DFT results

Within r2SCAN meta-GGA, the Ca 2p core level of NaCaVF6 [P42nm] (reference: calcium, in space group 225) is found to have a core-level shift in the initial-state approximation of -2.99 eV.

The XPS La 3d signal of rhombohedral LaOF (reference: fcc lanthanum, in space group 225) was studied in r2SCAN meta-GGA, where its core-level shift in the initial-state approximation equals -3.56 eV.